Q: What does r²SCAN+SOC give for p-type carriers in tetragonal CuHg₂BS₄ (I4̄) (remark: The undoped crystal's own electrons and holes change the coefficient by 10 μV/K or more up to 10¹⁹ per cm³ at 600 K and up to 10²⁰ at 900 K, and the second set's often at heavier doping and lower temperature too. Those values, of which some even have their sign reversed, hang on the gap, and on giving electrons and holes the same relaxation time. r2SCAN usually makes a gap too narrow. HSE06 gives these bands a gap of 1.27 eV)?
A: The absolute Seebeck coefficient S(T = 900 K) at doping level N = 1e+18 cm⁻³ is -178 uV/K, the absolute Seebeck coefficient S(T = 900 K) at doping level N = 1e+19 cm⁻³ is 104 uV/K, the absolute Seebeck coefficient S(T = 900 K) at doping level N = 1e+20 cm⁻³ is 379 uV/K and the absolute Seebeck coefficient S(T = 900 K) at doping level N = 1e+21 cm⁻³ is 205 uV/K.

Q: What does r²SCAN+rVV10 give for La4Bi3Se (P2/c)?
A: The Fermi-level DOS including spin-orbit effects is 0.34 per eV per atom.

Q: What does HSE06+SOC give for p-type carriers in monoclinic PdSe₂ (C2/c)?
A: The absolute Seebeck coefficient S(T = 900 K) at doping level N = 1e+18 cm⁻³ is -121 uV/K, the absolute Seebeck coefficient S(T = 900 K) at doping level N = 1e+19 cm⁻³ is 296 uV/K, the absolute Seebeck coefficient S(T = 900 K) at doping level N = 1e+20 cm⁻³ is 375 uV/K and the absolute Seebeck coefficient S(T = 900 K) at doping level N = 1e+21 cm⁻³ is 187 uV/K.

Task: estimate the r²SCAN+rVV10 result for monoclinic RbK₃Ag₂Sb₂ (Pm).
Answer: 5s orbital population per Sb atom (occupied states) 1.7, barycentre of the filled part of the Sb 5s band referenced to the valence band edge Ev -8.15 eV, 5p orbital population per Sb atom (occupied states) 4.5 and barycentre of the filled part of the Sb 5p band referenced to the valence band edge Ev -0.89 eV

Task: estimate the r²SCAN+U result for orthorhombic PdCr₂O₆ (Pnnm).
Answer: average QTAIM atomic volume of Pd 10.7 Å^3, average QTAIM atomic volume of Cr 6.9 Å^3 and average QTAIM atomic volume of O 11.3 Å^3

Task: estimate the DFT-HSE06 result for KMnGa2(PO4)3·2H2O (C2/c).
Answer: ε_inf 2.50, RI 1.58, optical birefringence 0.020, below-gap reflectance 0.051 and optical polarizability 23.1 Å³ per formula unit

Task: estimate the DFT-r2SCAN result for cubic Pd₂Sc₂O₇ (Fd3̄m).
Answer: bulk modulus 217 GPa

Q: What does DFT-PBEsol give for a Fe_Co center (site 3 of 3) in rhombohedral RuCo₆ (R3̄m) (16.7% Fe doping)?
A: The lattice parameter a is 2.516 Å, the lattice constant c is 42.35 Å, the mean dopant–neighbour distance over the 12 closest atoms is 2.500 Å and the relative change in mean atomic volume is 1.075 %.

Q: What does PET-OMAD-S (machine-learned potential) give for cubic Ni₃Si (Pm3̄m) (+2% strain along the [110] axis, no transverse cell relaxation)?
A: The lowest Γ-point phonon frequency excluding acoustic modes (imaginary reported as negative) is 191.3 cm⁻¹.

Q: What does DFT-r2SCAN give for Zr2PdGe2 (C2/m)?
A: The N(EF) is 0.48 per eV per atom.

Task: estimate the DFT-r2SCAN result for cubic Cs₂NaIrCl₆ (Fm3̄m).
Answer: E_form -1.67 eV/atom

Q: What does DFT-HSE06 give for Ba2AgCuS4 (P4/mmm)?
A: The bulk modulus is 52 GPa.

Q: What does DFT-r2SCAN give for orthorhombic GaSeS (Pmna)?
A: The lowest Γ-point phonon frequency excluding acoustic modes (imaginary reported as negative) is 47.52 cm⁻¹, the average high-frequency dielectric constant is 6.732 and the static refractive index n(0) averaged over directions is 2.595.

Q: What does DFT-r2SCAN give for orthorhombic LiYHfS₄ (Imma)?
A: The Vzz at the Hf nucleus is -8.39 ×10²¹ V/m², the electric field gradient asymmetry η at the hafnium nucleus is 0.05, the Hf quadrupolar coupling constant CQ (absolute value) is 684 MHz and the highest NQR transition frequency for Hf is 147 MHz.

Q: What does DFT-HSE06 give for MnGeO2 (P21)?
A: The theoretical band gap is 2.32 eV.

Task: estimate the r²SCAN+rVV10 result for amorphous 42.1In₂O₃·16.7Al₂O₃·25.4ZnO·15.9SnO₂ (remark: a learned potential made the glass).
Answer: Cahill-Watson-Pohl minimum thermal conductivity at T = 300 K 0.97 W/m·K, high-temperature amorphous limit of thermal conductivity (Cahill–Pohl) 1.1 W/m·K, longitudinal sound velocity vl 5.25 km s⁻¹ and shear wave velocity 2.65 km s⁻¹

Q: What does DFT-r2SCAN give for the (101) surface of ZrMoN (P4/nmm) (11.8 Å film)?
A: The workfunction is 4.06 eV.

Q: What does PET-OMat-S (machine-learned potential) give for orthorhombic Ba₂FeO₃ (Immm) (remark: without LO-TO splitting)?
A: The highest Γ-point phonon frequency is 421 cm⁻¹.

Task: estimate the DFT-r2SCAN result for rhombohedral Mg₃Rh₂In₂ (R3̄m).
Answer: Rh 4d partial density of states at the Fermi level per eV per Rh atom 0.62, In 5s partial density of states at the Fermi level per eV per In atom 0.064 and In 5p partial density of states at the Fermi level per eV per In atom 0.60

Q: What does r²SCAN+rVV10 shifted to the HSE06 gap give for monoclinic YPSe₄ (P2₁/c)?
A: The index of refraction for 589 nm light polarized perpendicular to the bc-plane is 2.59, the RI at 589 nm (along b) is 2.75 and the nc(589 nm) is 2.84.

Task: estimate the HSE06+SOC result for p-type carriers in orthorhombic LaSb₃O₉ (Cmcm).
Answer: max. power factor/τ (T = 300 K) 9.2 ×10¹⁰ W/(m K² s), max. power factor/τ (T = 600 K) 16 ×10¹⁰ W/(m K² s) and max. power factor/τ (T = 900 K) 21 ×10¹⁰ W/(m K² s)

Q: What does r²SCAN+rVV10 give for Hg2SiTe4 (I-42m)?
A: The electron eff. mass (ab plane) is 0.11 m0 and the c-axis electron effective mass is 0.40 m0.

Task: estimate the DFT-HSE06 result for tetragonal MnAlSi (P4/nmm).
Answer: theoretical band gap 0.00 eV

Q: What does Boltzmann equation in r²SCAN, with Hg's mass set to 69.7 give for tetragonal MgHgSe₂ (I4̄2d) (temperature: 300, mass of: Hg, mass: 69.7)?
A: The off-diagonal share of the phonon thermal conductivity at 300 K from r2SCAN Boltzmann transport with one atomic species assigned a different mass is 10.39 %, the four-phonon contribution to the total scattering rate of heat-carrying phonons at 300 K with one element's mass modified (BTE, r2SCAN) is 35.0 %, the phonon MFP at 50% κL accumulation at 300 K from the r2SCAN BTE with the atomic mass of one element modified is 24.0 nm, the r2SCAN phonon thermal conductivity in the a direction at 300 K from Boltzmann transport theory with one element's mass artificially altered is 1.38 W/m·K, the κl,b (300 K, BTE, r2SCAN, mass substitution on one element) is 1.38 W/m·K and the c-axis lattice thermal conductivity at 300 K from the Boltzmann transport equation in r2SCAN with the atomic mass of one element altered is 1.42 W/m·K.

Task: estimate the DFT-HSE06 result for triclinic C₂₄H₄₀FeN₂O₄ (P1̄).
Answer: theoretical direct band gap 4.75 eV and theoretical band gap including spin-orbit coupling 4.71 eV

Q: What does DFT-HSE06 give for the V_S-V_S associate in 2H-WS₂ (P6₃/mmc) (remark: v_S–v_S(-2) has its parts in two layers)?
A: The Eb (energy cost of separating the pair) for V_S′ + V_S′ -> (V_S-V_S)′′ is -0.06 eV.

Task: estimate the r²SCAN+rVV10 result for orthorhombic CsKTlSb (Amm2).
Answer: minimum Tl–Sb interatomic distance 2.97 Å, minimum K–Sb interatomic distance 3.72 Å and minimum Cs–Tl interatomic distance 3.79 Å

Task: estimate the DFT-HSE06 result for hexagonal RhOCl (P6₃mc).
Answer: theoretical band gap 2.15 eV

Task: estimate the DFT-r2SCAN result for hexagonal LaZn₃N₃ (P6₃/mmc).
Answer: convex hull distance ΔE_hull 14 meV atom⁻¹, cohesive energy 3.72 eV/atom and density ρ 6.72 g/cc

Q: What does r²SCAN+rVV10 give for a Zn_Li center in orthorhombic LiMnO₂ (Fddd) (substitution level 1/8)?
A: The total magnetic moment per cell is 1 Bohr magnetons and the max. atomic spin moment ms is 4.147 Bohr magnetons.

Q: What does DFT-PBEsol give for tetragonal CaY₂Cu₂Au (I4mm) (in the unit cell of CaY₂Pt₂Au)?
A: The lowest Γ-point phonon frequency excluding acoustic modes (imaginary reported as negative) is 32.59 cm⁻¹.

Task: estimate the r²SCAN+rVV10 with HSE06 band edges result for the delafossite CuCrO₂(11̄02)/c-BN(110) heterojunction.
Answer: valence band lineup (CuCrO₂ measured from BN) 1.93 eV and conduction band lineup (CuCrO₂ measured from BN) -0.605 eV